DFT results

DFT-r2SCAN gives Gd2Mo4O15 (space group P-1) an average Bader charge of Gd of 2.30 e, an average Bader charge of Mo of 2.79 e and an average Bader charge of O of -1.05 e.